crystal & space group & theory & reflectivity at 450 nm [%] & reflectivity at 550 nm [%] & reflectivity at 633 nm [%] & reflectivity at 650 nm [%] \\
\hline
W2Co3P & P63/mmc & r2SCAN & 53 & 56 & 55 & 57 \\
Ti4W2Si3C3 & C2/c & r2SCAN & 44 & 47 & 50 & 50 \\
CaCu4Ga & P-6m2 & r2SCAN & 53 & 62 & 73 & 76 \\
NdRh3Si2 & P6/mmm & r2SCAN & 41 & 64 & 62 & 62 \\
ScNiRhGe3 & I4/mmm & r2SCAN & 52 & 54 & 54 & 55 \\
Zr3PtN & Cmcm & r2SCAN & 47 & 54 & 54 & 54 \\
NiSn2Te2F2 & P-4m2 & r2SCAN & 41 & 38 & 38 & 37 \\
Nb4NiP & P4/mcc & r2SCAN & 57 & 62 & 61 & 62 \\